{"compound": "rhombohedral Mg2Au4ZnSn", "space_group": "R-3m", "method": "r2SCAN", "Au-5d N(EF) per eV per Au atom": 0.052, "Zn-3d N(EF) per eV per Zn atom": 0.006, "Sn-5s N(EF) per eV per Sn atom": 0.065, "Sn-5p N(EF) per eV per Sn atom": 0.42}
{"compound": "vanadium(IV) oxide(B)", "method": "r2SCAN+U", "V-3d N(EF) per eV per V atom": 0.58, "O-2p N(EF) per eV per O atom": 0.074}
{"compound": "tetragonal Hf2SiAs3", "space_group": "P-4m2", "method": "r2SCAN", "Hf-5d N(EF) per eV per Hf atom": 0.29, "Si-3p N(EF) per eV per Si atom": 0.17, "As-4s N(EF) per eV per As atom": 0.020, "As-4p N(EF) per eV per As atom": 0.23}
{"compound": "tetragonal La2Pd3SnGe4", "space_group": "P-4m2", "method": "r2SCAN", "Ge-4p N(EF) per eV per Ge atom": 0.23}
{"compound": "monoclinic La6FeNi2", "space_group": "P21/c", "method": "r2SCAN", "La-5d N(EF) per eV per La atom": 1.02, "La-4f N(EF) per eV per La atom": 0.098, "Fe-3d N(EF) per eV per Fe atom": 0.57, "Ni-3d N(EF) per eV per Ni atom": 0.26}
{"compound": "rhombohedral Au7Bi2", "space_group": "R-3m", "method": "r2SCAN", "Au-5d N(EF) per eV per Au atom": 0.043, "Bi-6s N(EF) per eV per Bi atom": 0.007, "Bi-6p N(EF) per eV per Bi atom": 0.35}
{"compound": "tetragonal Ca5Ag2Au", "space_group": "I4/mcm", "method": "r2SCAN", "Ca-3d N(EF) per eV per Ca atom": 0.55, "Ag-4d N(EF) per eV per Ag atom": 0.030, "Au-5d N(EF) per eV per Au atom": 0.043}
{"compound": "monoclinic CrNbTe5", "space_group": "P21/m", "method": "r2SCAN+rVV10", "Cr-3d N(EF) per eV per Cr atom": 0.062, "Nb-4d N(EF) per eV per Nb atom": 0.34, "Te-5s N(EF) per eV per Te atom": 0.002, "Te-5p N(EF) per eV per Te atom": 0.13}
{"compound": "CuAu4Ge", "space_group": "C2/m", "method": "r2SCAN", "Cu-3d N(EF) per eV per Cu atom": 0.11, "Au-5d N(EF) per eV per Au atom": 0.092, "Ge-4s N(EF) per eV per Ge atom": 0.096, "Ge-4p N(EF) per eV per Ge atom": 0.49}
{"compound": "orthorhombic Sr2PbGe2", "space_group": "Cmmm", "method": "r2SCAN", "Sr-4d N(EF) per eV per Sr atom": 0.27, "Pb-6s N(EF) per eV per Pb atom": 0.053, "Pb-6p N(EF) per eV per Pb atom": 0.47, "Ge-4s N(EF) per eV per Ge atom": 0.019, "Ge-4p N(EF) per eV per Ge atom": 0.24}
{"compound": "Sc2Nb2C3", "space_group": "C2/m", "method": "r2SCAN", "Sc-3d N(EF) per eV per Sc atom": 0.42, "Nb-4d N(EF) per eV per Nb atom": 0.46, "C-2p N(EF) per eV per C atom": 0.12}
{"compound": "rhombohedral MgHf2ZrRh4", "space_group": "R-3m", "method": "r2SCAN", "Hf-5d N(EF) per eV per Hf atom": 0.64, "Zr-4d N(EF) per eV per Zr atom": 0.66, "Rh-4d N(EF) per eV per Rh atom": 0.71}
{"compound": "tetragonal V2WIr3", "space_group": "P4/mmm", "method": "r2SCAN", "V-3d N(EF) per eV per V atom": 1.43, "W-5d N(EF) per eV per W atom": 0.59, "Ir-5d N(EF) per eV per Ir atom": 0.41}
{"compound": "cubic Mg3Ni2Ga", "space_group": "Fd-3m", "method": "r2SCAN", "Ni-3d N(EF) per eV per Ni atom": 0.57, "Ga-4s N(EF) per eV per Ga atom": 0.071, "Ga-4p N(EF) per eV per Ga atom": 0.42}
{"compound": "cubic NpCd11", "space_group": "Pm-3m", "method": "r2SCAN", "Np-6d N(EF) per eV per Np atom": 0.66, "Np-5f N(EF) per eV per Np atom": 0.34, "Cd-4d N(EF) per eV per Cd atom": 0.004}
{"compound": "tetragonal Nb3Mo2Pd", "space_group": "P4/mmm", "method": "r2SCAN", "Nb-4d N(EF) per eV per Nb atom": 1.06, "Mo-4d N(EF) per eV per Mo atom": 0.48, "Pd-4d N(EF) per eV per Pd atom": 0.59}
{"compound": "orthorhombic Ba3Pt4Ga4", "space_group": "Cmcm", "method": "r2SCAN", "Ba-5d N(EF) per eV per Ba atom": 0.44, "Pt-5d N(EF) per eV per Pt atom": 0.17, "Ga-4s N(EF) per eV per Ga atom": 0.049, "Ga-4p N(EF) per eV per Ga atom": 0.42}
{"compound": "monoclinic La6C2O3N", "space_group": "C2/m", "method": "r2SCAN", "La-5d N(EF) per eV per La atom": 0.27, "La-4f N(EF) per eV per La atom": 0.031, "C-2p N(EF) per eV per C atom": 0.077, "O-2p N(EF) per eV per O atom": 0.025, "N-2p N(EF) per eV per N atom": 0.028}
{"compound": "orthorhombic La2PdAu3", "space_group": "Pmm2", "method": "r2SCAN", "La-5d N(EF) per eV per La atom": 1.02, "La-4f N(EF) per eV per La atom": 0.12, "Pd-4d N(EF) per eV per Pd atom": 0.14, "Au-5d N(EF) per eV per Au atom": 0.058}
{"compound": "Au2GaBi", "space_group": "C2/m", "method": "r2SCAN", "Au-5d N(EF) per eV per Au atom": 0.091, "Ga-4s N(EF) per eV per Ga atom": 0.10, "Ga-4p N(EF) per eV per Ga atom": 0.43, "Bi-6s N(EF) per eV per Bi atom": 0.029, "Bi-6p N(EF) per eV per Bi atom": 0.61}
{"compound": "monoclinic La6Rh2In", "space_group": "C2/m", "method": "r2SCAN", "La-5d N(EF) per eV per La atom": 0.78, "La-4f N(EF) per eV per La atom": 0.098, "Rh-4d N(EF) per eV per Rh atom": 0.23, "In-5s N(EF) per eV per In atom": 0.021, "In-5p N(EF) per eV per In atom": 0.46}
{"compound": "tetragonal Ta6CrPt", "space_group": "I4/mmm", "method": "r2SCAN", "Ta-5d N(EF) per eV per Ta atom": 0.46, "Cr-3d N(EF) per eV per Cr atom": 0.70, "Pt-5d N(EF) per eV per Pt atom": 0.46}
{"compound": "orthorhombic La3MgPt2AuIn2", "space_group": "Amm2", "method": "r2SCAN", "La-5d N(EF) per eV per La atom": 0.98, "La-4f N(EF) per eV per La atom": 0.14, "Pt-5d N(EF) per eV per Pt atom": 0.17, "Au-5d N(EF) per eV per Au atom": 0.083, "In-5s N(EF) per eV per In atom": 0.037, "In-5p N(EF) per eV per In atom": 0.81}
{"compound": "orthorhombic Ca3Pt5Zn6", "space_group": "Pmmn", "method": "r2SCAN", "Ca-3d N(EF) per eV per Ca atom": 0.32, "Pt-5d N(EF) per eV per Pt atom": 0.20, "Zn-3d N(EF) per eV per Zn atom": 0.008}